{"formula": "Ta10Ge7", "sg": "P-31m", "case": "Sn substituting for Ge (6-fold site), 1 in 14", "xc": "MACE-MPA-0 (machine-learned potential)", "substitution energy E_sub [eV]": 2.3}
{"formula": "Ba4Ta2O9", "sg": "P6_3/m", "case": "Sc_Ta, 1 in every 4 substituted", "xc": "BEEF-vdW", "substitution energy E_sub [eV]": 4.1}
{"formula": "Be2Ge2PAs3", "sg": "C2", "case": "B_Ge, 1 in every 8 substituted", "xc": "PET-OMAD-S (machine-learned potential)", "substitution energy E_sub [eV]": 0.7}
{"formula": "CoAl2", "sg": "P4/mmm", "case": "Cd_Al, 1 in every 16 substituted", "xc": "TM", "remark": "doubtful: it includes the strain energy of another functional's geometry", "substitution energy E_sub [eV]": 1.2}
{"formula": "PdAl2", "sg": "Pnma", "case": "Ge_Al (10-fold site), 1 in every 16 substituted", "xc": "DFT-PBEsol", "substitution energy E_sub [eV]": 0.7}
{"formula": "FeSi-type PtAl", "case": "Ge_Al, 1 in every 16 substituted", "xc": "r2SCAN+SOC", "substitution energy E_sub [eV]": 1.7}
{"formula": "Heusler NbCo2Al", "case": "Ir_Co, 1 in every 16 substituted", "xc": "DFT-r2SCAN", "substitution energy E_sub [eV]": -0.7}
{"formula": "Ta3Sn", "sg": "Pm-3n", "case": "Cr_Sn, 1 in every 8 substituted", "xc": "DFT-PBEsol", "substitution energy E_sub [eV]": 0.5}
{"formula": "Sn6SiO8", "sg": "I-4m2", "case": "Se_Sn, 1 in every 12 substituted", "xc": "r2SCAN+D3(BJ)", "substitution energy E_sub [eV]": 2.6}
{"formula": "Sc4As3Se", "sg": "Cmmm", "case": "Te_Se, 1 in every 4 substituted", "xc": "PET-OMat-S (machine-learned potential)", "substitution energy E_sub [eV]": 1.2}
{"formula": "cubic Laves phase TiCo2", "case": "Na_Ti, 1 in every 8 substituted", "xc": "r2SCAN+SOC", "substitution energy E_sub [eV]": 3.0}
{"formula": "ordered ZnS0.25Se0.75", "sg": "P-43m", "case": "Cl_S, 1 in every 4 substituted", "xc": "DFT (LDA)", "remark": "doubtful: it includes the strain energy of another functional's geometry", "substitution energy E_sub [eV]": 1.5}
{"formula": "Mn5Si3-type Y5Si3", "case": "Ir_Si, 1 in every 12 substituted", "xc": "rev-vdW-DF2", "remark": "doubtful: it includes the strain energy of another functional's geometry", "substitution energy E_sub [eV]": 0.5}
{"formula": "Cu2CdGeSe3Te", "sg": "Cm", "case": "Bi_Te, 1 in every 4 substituted", "xc": "DFT-PBEsol", "remark": "doubtful", "substitution energy E_sub [eV]": 1.2}
{"formula": "Sc2GeTe4", "sg": "C2/m", "case": "Pb_Ge, 1 in every 5 substituted", "xc": "AM05", "remark": "doubtful: it includes the strain energy of another functional's geometry", "substitution energy E_sub [eV]": -0.4}
{"formula": "HfTaAg", "sg": "P4/nmm", "case": "Zr_Ta, 1 in every 8 substituted", "xc": "DFT-r2SCAN", "substitution energy E_sub [eV]": 0.3}
{"formula": "ZnV2O4", "sg": "I41/amd", "case": "Ru substituting for V, 1 in 8", "xc": "DFT (LDA)", "remark": "doubtful: it includes the strain energy of another functional's geometry", "substitution energy E_sub [eV]": 3.9}
{"formula": "KCu3Se2", "sg": "C2/m", "case": "Ni substituting for Cu (9-fold site), 1 in 18", "xc": "r2SCAN+rVV10", "substitution energy E_sub [eV]": 0.5}
{"formula": "zinc-blende GaN", "sg": "F-43m", "case": "Br_N, 1 in every 16 substituted", "xc": "WC", "remark": "doubtful: it includes the strain energy of another functional's geometry", "substitution energy E_sub [eV]": 4.4}
{"formula": "CsVCl6", "sg": "F-43m", "case": "Mo_V, 1 in every 4 substituted", "xc": "DFT-r2SCAN", "substitution energy E_sub [eV]": 0.9}
{"formula": "HfPd9Zn2", "sg": "P4/mmm", "case": "Fe_Pd (site 3 of 4), 1 in every 18 substituted", "xc": "DFT-PBEsol", "substitution energy E_sub [eV]": 0.2}
{"formula": "two-layer pseudowollastonite (CaSiO3)", "sg": "C2/c", "case": "B substituting for Si (site 1 of 2), 1 in 6", "xc": "DFT-r2SCAN", "substitution energy E_sub [eV]": 3.5}
{"formula": "Zn6SeTe5", "sg": "Cm", "case": "Hg substituting for Zn (site 3 of 6), 1 in 18", "xc": "DFT (LDA)", "remark": "doubtful: it includes the strain energy of another functional's geometry", "substitution energy E_sub [eV]": 0.7}
{"formula": "NbRh", "sg": "Pmma", "case": "Pt_Rh (site 2 of 2), 1 in every 12 substituted", "xc": "BEEF-vdW", "remark": "doubtful: it includes the strain energy of another functional's geometry", "substitution energy E_sub [eV]": -0.5}